Calculated properties

- rhombohedral SnPbSTe (space group R3m, #160): DFT (PBEsol) volume of the conventional unit cell (hexagonal axes) 338.6 Å³, number of formula units Z 3
- CsCl-type RbBr (space group Pm-3m): revPBE+D3(BJ) volume of the conventional unit cell (2 atoms) 71.77 Å³
- trigonal Hg2Mg4STe5 (space group P3m1, #156): PET-MAD-S 1.6 (machine-learned potential) volume of the conventional unit cell 310.9 Å³, number of formula units Z 1
- cubic YbLiFr2Cl6 (space group Fm-3m, #225): r2SCAN+rVV10 volume of the conventional unit cell (Z = 4) 1128 Å³
- rhombohedral Hg3MgS4 (space group R3m, #160): DFT (r2SCAN) volume of the conventional unit cell (hexagonal axes, 24 atoms) 605.5 Å³
- rhombohedral AlPt4Nb2Ti (space group R-3m, #166): MS-PBEl volume of the conventional unit cell (hexagonal axes) 380.6 Å³, number of atoms in the cell 24
- YSc3Si6Ge6 (space group Cm): PET-OMat-S (machine-learned potential) volume of the conventional unit cell (Z = 2) 587.9 Å³, volume per atom 18.37 Å³
- cubic AuKCs2F6 (space group Fm-3m, #225): MACE-MPA-0 (machine-learned potential) volume of the conventional unit cell 856.7 Å³, number of formula units Z 4
- tetragonal Fe5B2Si (space group I4/mcm, #140): DFT (PBEsol) volume of the conventional unit cell 303.7 Å³, number of formula units Z 4
- tetragonal InSr2O3F (space group P4/nmm, #129): SevenNet-0 (machine-learned potential) volume of the conventional unit cell (Z = 2) 227.9 Å³
- CdZn3Se3Te (space group Imm2): GAM volume of the conventional unit cell 898.5 Å³, number of formula units Z 4
- tetragonal AlZnAg3Li (space group I4/mmm, #139): DFT (r2SCAN) volume of the conventional unit cell 372.7 Å³, number of atoms in the cell 24
- orthorhombic AlGaN2 (space group Pmn21, #31): DFT (PBE) volume of the conventional unit cell (8 atoms) 89.52 Å³
- tetragonal CdMgRb2As2 (space group P-4m2, #115): PET-MAD-S 1.6 (machine-learned potential) volume of the conventional unit cell 174.0 Å³, number of formula units Z 1
- trigonal NbTaN (space group P31m, #157): DFT (r2SCAN) volume of the conventional unit cell 120.6 Å³, number of formula units Z 3
- C14H10N4S4 (space group C2/m): rVV10 volume of the conventional unit cell (Z = 2) 708.7 Å³